Simulation summary

r²SCAN+rVV10 run on C24H22Na2O12P4 in P-1, No. 2 finished: electric field gradient V_zz at Na = 0.71 ×10²¹ V/m², (V_xx − V_yy)/V_zz at the Na site = 0.68, absolute value of eQV_zz/h at the sodium nucleus = 1.78 MHz, highest Na NQR frequency = 0.956 MHz
r²SCAN + spin-orbit coupling run on ordered MgGe0.5Si0.5N2 in Pmn21, No. 31 finished: r2SCAN band gap with spin-orbit coupling = 3.07 eV